trigonal RbKZn<sub>2</sub>P<sub>2</sub> [P-3m1]
functional: r2SCAN meta-GGA
unit cell volume: 150.6 Å³
number of formula units Z: 1

tetragonal indium metal [I4/mmm]
functional: DFT (PBEsol)
cell volume: 51.06 Å³
number of atoms in the cell: 2

monoclinic TlBS<sub>3</sub> [P2<sub>1</sub>/c]
functional: DFT (PBEsol)
unit cell volume (Z = 4): 414.5 Å³

orthorhombic La<sub>2</sub>AlGa [Cmcm]
functional: HSE12s
unit cell volume: 418.8 Å³
number of formula units Z: 4
volume per atom: 26.17 Å³

orthorhombic lead dibromide
functional: r²SCANh
conventional cell volume (12 atoms): 378.5 Å³
volume per atom: 31.54 Å³

LaAg2Si2 [I4/mmm]
functional: DFT (PBEsol)
cell volume: 190.8 Å³
number of formula units Z: 2
volume per atom: 19.08 Å³

monoclinic Zn<sub>8</sub>B<sub>12</sub>O<sub>25</sub> [Cm]
functional: r²SCAN+rVV10
unit-cell volume: 819.0 Å³
number of atoms in the cell: 90

CoGa2O4 [Imma]
functional: r2SCAN meta-GGA
unit-cell volume (28 atoms): 285.9 Å³

rhombohedral In<sub>7</sub>P<sub>2</sub>As<sub>3</sub>Sb<sub>2</sub> [R3m]
functional: DFT (PBEsol)
unit cell volume (hexagonal axes, 42 atoms): 1225 Å³
volume per atom: 29.16 Å³

InAlPSb [Pmm2]
functional: revPBE+D3(BJ)
unit cell volume: 106.3 Å³
number of formula units Z: 1
volume per atom: 26.58 Å³

rhombohedral HfTa<sub>2</sub>Nb<sub>2</sub>Si<sub>5</sub> [R3m]
functional: SevenNet-0 (machine-learned potential)
remark: doubtful: it relaxed to a cell whose proportions differ from the given one's by over 8%
cell volume V (hexagonal axes, 30 atoms): 515.0 Å³
volume per atom: 17.17 Å³

InGaSb2 [P3m1]
functional: PET-OMat-S (machine-learned potential)
unit-cell volume: 133.5 Å³
number of formula units Z: 1